Calculated properties

Crystal & Space group & System & Method & Remark & Result \\
\hline
beta-Ga2O3 & C2/m & Ge on Ga's site next to a vacancy of Ga & r2SCAN & - & metastable charge-state transition level (0/1-) referenced to the VBM 0.79 eV; metastable charge-state transition level (1-/2-) referenced to the VBM 0.73 eV \\
ordered Hf0.5Zr0.5O2 & Pc & Y(Zr)–Sc(Hf) center, alloy with ordered site occupancy & r2SCAN & - & metastable charge-state transition level (0/1-) referenced to the VBM 0.09 eV; metastable charge-state transition level (1-/2-) referenced to the VBM 0.30 eV \\
theta-Al2O3 & - & V(O)–N(O) center & HSE06 & - & metastable charge-state transition level (1+/0) referenced to the VBM 4.11 eV; metastable charge-state transition level (1+/0) under the CBM 2.46 eV; metastable charge-state transition level (0/1-) referenced to the VBM 3.83 eV; metastable charge-state transition level (0/1-) under the CBM 2.74 eV \\
cubic Y2O3 & - & V(Y)–Hf(Y) center & r2SCAN & the host may rearrange around Hf_Y–v_Y(+1) & metastable charge-state transition level (1+/0) referenced to the VBM 1.03 eV \\
monoclinic HfO2 & P21/c & S on O's site next to Y on Hf's site & HSE06 & S_O–Y_Hf(+7) may not be converged; a level of S_O–Y_Hf may be missing & metastable charge-state transition level (7+/6+) referenced to the VBM 1.20 eV; metastable charge-state transition level (7+/6+) under the CBM 4.49 eV \\
fluorite CaF2 & - & H(i)–V(F) center & r2SCAN & the atom fills the vacancy & metastable charge-state transition level (1+/0) referenced to the VBM 2.48 eV \\
sphalerite ZnSe & - & V(Se)–Cl(Se) center & r2SCAN & the host may rearrange around Cl_Se–v_Se(+1); the host may rearrange around Cl_Se–v_Se(0) & metastable charge-state transition level (1+/0) referenced to the VBM 1.62 eV \\
bixbyite In2O3 & - & O(i)–Mo(In) center & r2SCAN & - & metastable charge-state transition level (3+/2+) referenced to the VBM 0.45 eV; metastable charge-state transition level (2+/1+) referenced to the VBM 0.20 eV \\